Q: What does r²SCAN+rVV10 give for Cl6PuTl [R-3]?
A: The shortest Pu–Cl bond length is 2.51 Å and the shortest Tl–Cl bond length is 3.15 Å.

Task: estimate the r²SCAN+rVV10 result for Cs2Sb2Sn2Te [C2/m].
Answer: shortest Sn–Sb bond length 2.92 Å, shortest Sn–Te bond length 2.94 Å and shortest Cs–Te bond length 3.73 Å

Task: estimate the r²SCAN result for Mg5Sn6 [C2/m].
Answer: shortest Mg–Sn bond length 2.99 Å

Task: estimate the r²SCAN result for Au5Sb3 [P4/mmm].
Answer: shortest Au–Sb bond length 2.74 Å and first-neighbor distance r(Au–Au) 2.96 Å

Task: estimate the r²SCAN result for Ag2AlCuF6 [C2/m].
Answer: shortest Al–F bond length 1.79 Å, shortest Cu–F bond length 1.82 Å and shortest Ag–F bond length 2.28 Å

Task: estimate the r²SCAN result for GaLa2Pd3Si4 [P-4m2].
Answer: shortest Pd–Si bond length 2.45 Å, shortest Ga–Si bond length 2.55 Å and shortest La–Si bond length 3.24 Å

Task: estimate the r²SCAN result for CoDy8Ga3 [P63mc].
Answer: shortest Dy–Co bond length 2.66 Å and shortest Dy–Ga bond length 2.92 Å

Q: What does r²SCAN give for AgO8Pd4 [R-3m]?
A: The shortest Pd–O bond length is 2.01 Å and the shortest Ag–O bond length is 2.44 Å.

Q: What does r²SCAN+rVV10 give for Np3PuTe8Tl4 [R-3m]?
A: The shortest Np–Te bond length is 3.16 Å, the shortest Pu–Te bond length is 3.16 Å and the shortest Tl–Te bond length is 3.45 Å.

Q: What does r²SCAN give for LiPbS3Y [C2/m]?
A: The shortest Li–S bond length is 2.54 Å, the shortest Y–S bond length is 2.71 Å and the shortest Pb–S bond length is 2.94 Å.

Task: estimate the r²SCAN result for La2Rh3Ga [R-3m].
Answer: shortest Rh–Ga bond length 2.59 Å and shortest La–Rh bond length 2.89 Å

Q: What does r²SCAN give for Ti2Se3 [Cc]?
A: The shortest Ti–Se bond length is 2.48 Å.